{"compound": "Nb3OBr7", "space_group": "P3m1", "method": "r²SCAN+rVV10 shifted to the HSE06 gap", "computed E_onset − E_g [eV]": 0.01, "direct optical absorption onset E_onset at 10 μm⁻¹ [eV]": 1.64, "direct absorption coefficient at 589 nm [per μm]": 4.7, "ideal PCE at 0.5 μm absorber thickness (direct transitions only) [%]": 25.2}
{"compound": "TaBO4", "space_group": "I4_1/amd", "method": "r2SCAN", "computed minimum vertical gap between the valence and conduction bands [eV]": 4.07}
{"compound": "La2InGe2", "space_group": "P4/mbm", "system": "(100) surface plane, terminated by In over Ge", "method": "r2SCAN", "vacuum work function [eV]": 3.90}
{"compound": "NaPd4As3", "space_group": "Imm2", "method": "r2SCAN", "interband contribution to ε_2 at 0.5 eV": 61, "interband contribution to ε_2 at 0.75 eV": 44, "interband contribution to ε_2 at 1 eV": 37, "interband contribution to ε_2 at 1.25 eV": 23, "interband contribution to ε_2 at 1.5 eV": 21, "interband contribution to ε_2 at 2 eV": 18}
{"compound": "C18H9BBrF2N3", "space_group": "P-1", "method": "r²SCAN + spin-orbit coupling", "spin-splitting energy ΔE (VB) [meV]": 0.00, "spin-splitting parameter α of the valence band [eV Å]": 0.00, "conduction-band spin splitting [meV]": 0.00, "conduction-band spin-splitting constant α [eV Å]": 0.00}
{"compound": "CrTi3Se8", "space_group": "R-3m", "method": "r²SCAN+rVV10", "nearest-neighbour bond length d(Cr–Se) [Å]": 2.52, "nearest-neighbour bond length d(Ti–Se) [Å]": 2.54}
{"compound": "Mg2MnBr6", "space_group": "P-31m", "method": "r²SCAN + spin-orbit coupling", "magneto-crystalline anisotropy energy density K_MCA [MJ/m³]": -0.015, "anisotropy energy E_ani [meV per magnetic atom]": -0.022}
{"compound": "C18H12F4", "space_group": "P-1", "system": "-2% uniaxial strain along [010]", "method": "rVV10", "ΔE vs. the undeformed cell [meV atom⁻¹]": -0.057, "stress along the uniaxial loading direction (positive for tension) [GPa]": -0.088}
{"compound": "CdPbF6", "space_group": "R-3", "system": "(0001) in-plane biaxial strain of +3%, no out-of-plane cell relaxation", "method": "r2SCAN", "ΔE vs. the undeformed cell [meV atom⁻¹]": 2.235, "half-trace of the in-plane stress tensor (compression negative) [GPa]": 0.657}
{"compound": "MgHg4STe4", "space_group": "Imm2", "method": "r2SCAN", "ΔE_f [eV/atom]": -0.40}
{"compound": "GdTa3O9", "space_group": "P-1", "method": "r2SCAN", "highest spin moment in any atom-centred sphere [μB]": 6.87}
{"compound": "C10H8CoN2S2", "space_group": "C2/c", "method": "r²SCAN+rVV10", "formation energy relative to the convex hull [meV atom⁻¹]": 228, "energy of cohesion [eV/atom]": 5.07, "mass density [g/cm³]": 1.71}
{"compound": "LiPaUO6", "space_group": "C2/m", "method": "r2SCAN", "high-frequency dielectric constant ε_∞ (r2SCAN)": 5.68}
{"compound": "Cr2Ir2Co2GaSi", "space_group": "P-4m2", "method": "PBEsol", "incompressibility [GPa]": 247}
{"compound": "InxSc1−xTaO4 (x = 0.1)", "space_group": "P2/c", "system": "random solid solution", "method": "HSE06", "energy gap E_g from the VBM to the CB valley at k ≈ (0.13, 0, 0.45) [eV]": 5.86, "energy gap E_g from the VBM to the CB valley at k ≈ (0.12, 0, −0.36) [eV]": 5.87, "energy gap E_g from the VBM to the CB valley at k ≈ (0.36, 0, 0.39) [eV]": 5.89, "energy gap E_g from the VBM to the CB valley at k ≈ (0.05, 0.5, −0.34) [eV]": 5.93, "energy gap E_g from the VBM to the CB valley at k ≈ (0.33, 0, −0.26) [eV]": 6.13, "gap from the valence-band maximum to the conduction-band edge at zone-boundary k = (0, 0.5, 0) [eV]": 6.14}
{"compound": "Cr(100)/ML phosphorene contact", "method": "r²SCAN+rVV10", "remark": "the sheet didn't stay whole", "unrelaxed W_sep [J/m^2]": 6.768, "equilibrium interlayer distance d_eq [Å]": 1.575, "WF of the contact [eV]": 4.145, "ΔE_vac on adding the sheet [eV]": 0.581}
{"compound": "ZrOSe", "space_group": "P2_13", "system": "conduction-band electrons", "method": "HSE06 + spin-orbit coupling", "S (300 K, doping 1e+18 cm⁻³) [uV/K]": -631, "S (300 K, doping 1e+19 cm⁻³) [uV/K]": -433, "S (300 K, doping 1e+20 cm⁻³) [uV/K]": -243, "S (300 K, doping 1e+21 cm⁻³) [uV/K]": -93}
{"compound": "α-Mg3Sb2", "system": "substitutional Sc impurity at the Mg site (ScMg), Wyckoff position 1a (0, 0, 0)", "method": "HSE06", "(+/0) defect level above the top of the valence band [eV]": 0.55, "(+/0) defect level below the bottom of the conduction band [eV]": 0.07}
{"compound": "SnGeS3", "space_group": "P2_1/c", "system": "2D sheet, 2-layer stack", "method": "LDA", "cleaving energy [J/m^2]": 0.35}
{"compound": "Sr3In2GeSi", "space_group": "Imm2", "method": "r2SCAN", "nearest-neighbour bond length d(In–Si) [Å]": 2.66, "nearest-neighbour bond length d(In–Ge) [Å]": 2.70, "nearest-neighbour bond length d(Sr–Ge) [Å]": 3.30, "nearest-neighbour bond length d(Sr–Si) [Å]": 3.34, "nearest-neighbour bond length d(Sr–In) [Å]": 3.37}
{"compound": "V2OF4", "space_group": "C2/c", "method": "r²SCAN+U", "V_zz(V) [×10²¹ V/m²]": 2.82, "EFG asymmetry parameter η at the V site": 0.78, "magnitude of C_Q(V) [MHz]": 3.55, "position of the highest-frequency peak in the vanadium NQR spectrum [MHz]": 0.711, "V_zz(O) [×10²¹ V/m²]": -1.36, "EFG asymmetry parameter η at the O site": 0.26}
{"compound": "Hf2TaS2Se4", "space_group": "P3m1", "system": "+1.6% strain applied along the [0001] axis", "method": "HSE06", "computed band-gap energy [eV]": 0.00}
{"compound": "RbNdS2(0001)/In2Ge2O7(010) junction", "method": "r²SCAN+rVV10", "W_sep [J/m^2]": 0.719, "shortest interfacial contact distance [Å]": 2.54, "interface dipole potential step ΔV [eV]": -3.12}
{"compound": "Sc4C3", "space_group": "I-43d", "system": "600 K", "method": "r2SCAN", "ω at 50% κ_ph accumulation [cm-1]": 115, "ω at 90% κ_ph accumulation [cm-1]": 288}
{"compound": "ordered Nb0.875Ta0.125", "space_group": "I4/mmm", "method": "PBEsol", "min. optical phonon freq. at Γ (imag. as negative) [cm-1]": 100.1, "ρ_ab (phonon-limited, 300 K) [uOhm cm]": 18.73, "phonon-limited resistivity along the c axis at 300 K [uOhm cm]": 20.14, "electron-phonon coupling constant λ": 1.288, "electron MFP at 300 K [nm]": 2.511}
{"compound": "β-Si3N4", "system": "P–vacancy defect pair (PSi–VSi)", "method": "HSE06", "remark": "the host may rearrange around P_Si–v_Si(-1); P_Si–v_Si can rearrange into a lower defect", "net magnetic moment of the defect with charge -1 [μB]": 0}
{"compound": "Th(C2O4)2·2H2O", "space_group": "C2/c", "method": "r²SCAN+rVV10", "elastic tensor component C46 [GPa]": 4.0}
{"compound": "Mg2Rh3Sb2", "space_group": "R3m", "method": "r2SCAN", "ρλ product along the least favorable axis [×10⁻¹⁶ Ω m²]": 52.5}
{"compound": "Nb2MoRh", "space_group": "P4/mmm", "method": "r2SCAN", "mean Bader basin volume V_Bader of Nb [Å3]": 14.3, "mean Bader basin volume V_Bader of Mo [Å3]": 17.5, "mean Bader basin volume V_Bader of Rh [Å3]": 19.2}
{"compound": "MnAl2Te4", "space_group": "I-42m", "method": "r²SCAN+rVV10", "heat capacity per unit mass at constant volume and 298 K [J/(g K)]": 0.264}
{"compound": "ordered AlP0.5As0.5", "space_group": "P3m1", "system": "at the lattice parameters of Ga2PAs", "method": "HSE06", "computed band-gap energy [eV]": 2.30}
{"compound": "YRh2Ga2", "space_group": "P4/nmm", "method": "r2SCAN", "optical dielectric constant (real part, 633 nm)": -3.2, "dielectric loss factor ε″ at 633 nm wavelength": 16}